Calculated properties

compound  space group  system  method  result
Al1 Cs1 Se2  C2/c  -  SOGGA  isotropic aggregate VS 1.373 km/s; elastic Debye temperature θD 142.2 K
Cd1 Pb2 S2 Se1  P1  -  PET-OMat-S (machine-learned potential)  atomic volume 27.8 Å³ per atom
Cs2SrCl4  I4/mmm  -  DFT (r2SCAN)  lowest Γ-point phonon frequency excluding acoustic modes (imaginary reported as negative) 13.62 cm⁻¹; direction-averaged optical dielectric constant 2.354; directionally averaged long-wavelength refractive index 1.534; double refraction (ne − no) 0.011
Mn1 Pd7(110) surface  Cmmm  top layer Pd, then Pd, Pd and Mn and, on the other side, top layer Pd, then Pd, Pd, Pd and Mn  DFT (r2SCAN)  γ_avg 1.83 J/m2; isotropic part of the mean tensile surface stress 1.6 N/m